Calculated properties

ordered Zr₀.₅Ti₀.₅Se₂ [I-4m2, no. 119] by PBE → unit-cell volume (12 atoms) 305.1 Å³
Sr₂RhPd₄Sb₃ [P-4m2, no. 115] by r2SCAN → unit-cell volume 220.2 Å³, number of atoms in the cell 10